Calculated properties

[MACE-MPA-0 (machine-learned potential)] TiIr (space group Cmcm): unit cell volume = 239.2 Å³, number of formula units Z = 8
[r2SCAN] RbO (space group P6₃/mmc): unit cell volume (8 atoms) = 165.3 Å³
[MACE-MPA-0 (machine-learned potential)] CaRu₂ZrO₆ (space group R32): unit cell volume (hexagonal axes) = 338.4 Å³, number of formula units Z = 3
[r2SCAN+rVV10] NiPdIn₂ (space group Pmm2): unit cell volume = 193.3 Å³, number of formula units Z = 3, volume per atom = 16.11 Å³
[rigid-ion Morse (force field)] rutile-type zirconium(IV) oxide: unit cell volume = 76.76 Å³, number of formula units Z = 2
[r2SCAN+rVV10] InGaSb₂ (space group Pna2₁): unit cell volume = 501.8 Å³, number of formula units Z = 4
[r2SCAN+rVV10] Ca₄YTe₅ (space group I4/mmm): unit cell volume (20 atoms) = 623.0 Å³, volume per atom = 31.15 Å³
[r2SCAN] Mo3Ir (space group Pm-3n): unit cell volume = 122.5 Å³, number of formula units Z = 2
[HSE06] MgZn2Al3 (space group Cmmm): unit cell volume = 202.7 Å³, number of formula units Z = 2
[r2SCAN+U] CsNa2NpI8 (space group P2/m): unit cell volume (Z = 1) = 560.5 Å³
[PBE] YNb₂CN₂ (space group P3̄m1): unit cell volume (6 atoms) = 72.30 Å³, volume per atom = 12.05 Å³
[HSE06+D3] KTaB₂O₆ (space group Pmn2₁): unit cell volume (Z = 2) = 263.4 Å³
[PBE] dreyerite (bismuth vanadium tetraoxide): unit cell volume (24 atoms) = 354.5 Å³, volume per atom = 14.77 Å³
[r2SCAN] magnesium wolframate (space group P1̄): unit cell volume (12 atoms) = 199.9 Å³
[PBEsol] Au₂Ag₇In₂Sn (space group Amm2): unit cell volume = 440.8 Å³, number of formula units Z = 2
[PET-OMat-S (machine-learned potential)] FeZnB₈ (space group C2/m): unit cell volume = 163.1 Å³, number of formula units Z = 2, volume per atom = 8.156 Å³
[r2SCAN] Ta₃Nb₅C₈ (space group P3m1): unit cell volume = 185.2 Å³, number of atoms in the cell = 16
[GAM] LaYBi (space group P4/nmm): unit cell volume = 206.4 Å³, number of atoms in the cell = 6, volume per atom = 34.40 Å³
[PBE] MnZnOTe (space group P3m1): unit cell volume (Z = 1) = 82.72 Å³, volume per atom = 20.68 Å³
[PET-MAD-S 1.6 (machine-learned potential)] LiYCu₂P₂ (space group P3̄m1): unit cell volume (6 atoms) = 89.87 Å³
[r2SCAN] PdNiSi₂ (space group Pmm2): unit cell volume = 51.21 Å³, number of atoms in the cell = 4
[r2SCAN] YSc₂Co₁₂Ga₃ (space group P6/mmm): unit cell volume = 247.1 Å³, number of atoms in the cell = 18
[PBEsol] MnFeAgAl₃ (space group I4/mmm): unit cell volume = 318.4 Å³, number of formula units Z = 4, volume per atom = 13.26 Å³
[r2SCAN] Ag₂ZnPbTe₄ (space group I4̄2m): unit cell volume = 528.4 Å³, number of formula units Z = 2
[r2SCAN] CaNiSi₂ (space group Cmcm): unit cell volume = 266.7 Å³, number of atoms in the cell = 16
[vdW-DF3-opt2] phenacite-type lithium orthomolybdate: unit cell volume (hexagonal axes) = 1702 Å³, number of atoms in the cell = 126, volume per atom = 13.51 Å³
[HSE06] BiIn₃S₆ (space group P2₁/m): unit cell volume = 553.6 Å³, number of formula units Z = 2
[r2SCAN] Cs₄Au₄Se₂TeS (space group Imm2): unit cell volume = 902.8 Å³, number of formula units Z = 2
[EAM (force field)] PtNiCu₂Al₆ (space group P3m1): unit cell volume (Z = 1) = 159.0 Å³
[PBE+D3(BJ)] BiSb₃S₂Te₄ (space group Cm): unit cell volume (Z = 2) = 582.9 Å³
[PBE] HfMnNi₂In (space group P4₂/mnm): unit cell volume (20 atoms) = 313.8 Å³
[PBEsol] Hg₄ZnSeTe₄ (space group I4̄m2): unit cell volume = 641.4 Å³, number of atoms in the cell = 20